Simulation summary

crystal & symmetry & case & theory & result \\
\hline
2H-tungsten disulphide & No. 194 & complex formed by O substituting for S and C substituting for S & HSE06 hybrid DFT & E$_{b}$ (positive = bound) for Fermi energy at the conduction band edge -0.07 eV \\
Rb$_{2}$SeCl$_{4}$Br$_{2}$ & No. 139 & - & PBEsol+D3(BJ)-ATM & hole effective mass (harmonic mean over directions) 1.304 m_e; Hill-averaged shear modulus G$_{H}$ 10.17 GPa; Hill Young's modulus E$_{H}$ 25.85 GPa; elastic stiffness c11 32.59 GPa; elastic stiffness c12 8.19 GPa; elastic stiffness c13 15.15 GPa \\